Simulation summary

Ru2Si (Fm-3m) (at 8 GPa) was studied in CHGNet 0.3.0 (machine-learned potential), where its lowest ω_opt(Γ) (< 0 if imaginary) equals 167.0 cm^-1.
an Im-3m Mo(100)/Fm-3m ZrN(100) junction was studied in r2SCAN+rVV10, where its interfacial work of separation equals 5.62 J/m2, its d_min (film–substrate) equals 2.15 Å and its interfacial contact potential equals 1.71 eV.